{"compound": "orthorhombic YSiO2N", "space_group": "Cmcm", "method": "r2SCAN+SOC", "spin-orbit-induced spin splitting in the valence band [meV]": 0.00, "VB spin-splitting coefficient α [eV Å]": 0.00, "conduction-electron spin splitting [meV]": 0.00, "spin-splitting strength α in the conduction band [eV Å]": 0.00}
{"compound": "monoclinic YAg2SbS4", "space_group": "P2/m", "method": "r2SCAN+SOC", "spin-orbit-induced spin splitting in the valence band [meV]": 0.00, "VB spin-splitting coefficient α [eV Å]": 0.00, "conduction-electron spin splitting [meV]": 0.00, "spin-splitting strength α in the conduction band [eV Å]": 0.00}
{"compound": "hexagonal strontium palladium oxide SrPdO3", "space_group": "P63mc", "method": "r2SCAN+SOC", "spin-orbit-induced spin splitting in the valence band [meV]": 0.00, "conduction-electron spin splitting [meV]": 0.00}
{"compound": "monoclinic cesium calcium fluoride Cs2Ca3F8", "space_group": "C2/m", "method": "r2SCAN+SOC", "spin-orbit-induced spin splitting in the valence band [meV]": 0.00, "VB spin-splitting coefficient α [eV Å]": 0.00, "conduction-electron spin splitting [meV]": 0.00, "spin-splitting strength α in the conduction band [eV Å]": 0.00}
{"compound": "MgSnSe2", "space_group": "R-3m", "method": "r2SCAN+SOC", "spin-orbit-induced spin splitting in the valence band [meV]": 0.00, "VB spin-splitting coefficient α [eV Å]": 0.00, "conduction-electron spin splitting [meV]": 0.00, "spin-splitting strength α in the conduction band [eV Å]": 0.00}
{"compound": "TiP2S6", "space_group": "Fdd2", "method": "r2SCAN+SOC", "spin-orbit-induced spin splitting in the valence band [meV]": 5, "conduction-electron spin splitting [meV]": 0.00}
{"compound": "triclinic strontium cerium silver bromide SrCeAg2Br8", "space_group": "P-1", "method": "r2SCAN+SOC", "spin-orbit-induced spin splitting in the valence band [meV]": 0.00, "VB spin-splitting coefficient α [eV Å]": 0.00, "conduction-electron spin splitting [meV]": 0.00, "spin-splitting strength α in the conduction band [eV Å]": 0.00}
{"compound": "cubic ZnTa4Te4Se4", "space_group": "F-43m", "method": "r2SCAN+SOC", "spin-orbit-induced spin splitting in the valence band [meV]": 5, "conduction-electron spin splitting [meV]": 27, "spin-splitting strength α in the conduction band [eV Å]": 0.28}
{"compound": "LiSb4F13", "space_group": "I-4", "method": "r2SCAN+SOC", "spin-orbit-induced spin splitting in the valence band [meV]": 0.00, "conduction-electron spin splitting [meV]": 14}
{"compound": "Ca2CeThN4", "space_group": "P2/m", "method": "r2SCAN+SOC", "spin-orbit-induced spin splitting in the valence band [meV]": 0.00, "VB spin-splitting coefficient α [eV Å]": 0.00, "conduction-electron spin splitting [meV]": 0.00, "spin-splitting strength α in the conduction band [eV Å]": 0.00}
{"compound": "seligmannite PbCuAsS3", "method": "r2SCAN+SOC", "spin-orbit-induced spin splitting in the valence band [meV]": 0.00, "VB spin-splitting coefficient α [eV Å]": 0.11, "conduction-electron spin splitting [meV]": 260, "spin-splitting strength α in the conduction band [eV Å]": 1.2}
{"compound": "monoclinic Tl2PbGeS4", "space_group": "P21/c", "method": "r2SCAN+SOC", "spin-orbit-induced spin splitting in the valence band [meV]": 0.00, "VB spin-splitting coefficient α [eV Å]": 0.00, "conduction-electron spin splitting [meV]": 0.00, "spin-splitting strength α in the conduction band [eV Å]": 0.00}
{"compound": "monoclinic C11H19NO", "space_group": "P21", "method": "r2SCAN+SOC", "spin-orbit-induced spin splitting in the valence band [meV]": 1, "conduction-electron spin splitting [meV]": 0.00}
{"compound": "rhombohedral silver scandium telluride AgScTe2", "space_group": "R-3m", "method": "r2SCAN+SOC", "spin-orbit-induced spin splitting in the valence band [meV]": 0.00, "VB spin-splitting coefficient α [eV Å]": 0.00, "conduction-electron spin splitting [meV]": 0.00, "spin-splitting strength α in the conduction band [eV Å]": 0.00}
{"compound": "rhombohedral lithium calcium plutonium oxide Li2CaPuO6", "space_group": "R-3", "method": "r2SCAN+SOC", "spin-orbit-induced spin splitting in the valence band [meV]": 0.00, "VB spin-splitting coefficient α [eV Å]": 0.00, "conduction-electron spin splitting [meV]": 0.00, "spin-splitting strength α in the conduction band [eV Å]": 0.00}
{"compound": "monoclinic aluminum chloride AlCl4", "space_group": "C2/m", "method": "r2SCAN+SOC", "spin-orbit-induced spin splitting in the valence band [meV]": 0.00, "VB spin-splitting coefficient α [eV Å]": 0.00, "conduction-electron spin splitting [meV]": 0.00, "spin-splitting strength α in the conduction band [eV Å]": 0.00}